{"formula": "MgHg2PbTeS3", "sg": "#1", "xc": "DFT-PBEsol", "remark": "doubtful: the cell and its end members may not have kept one structure", "ΔE_mix vs. I-4 PbHg2MgTe4 and I-4 PbHg2MgS4 [meV per atom]": -15.47}